Na₄LiBiO₅ (C2/m) by r2SCAN → E_above_hull 20 meV atom⁻¹, cohesive energy (E_coh) 3.59 eV/atom, crystal density 4.53 g/cm³, formation energy per atom including spin-orbit coupling -1.519 eV/atom
RbInTiF₆ (Cm) by r2SCAN+U → E_above_hull 23 meV atom⁻¹, crystal density 4.03 g/cm³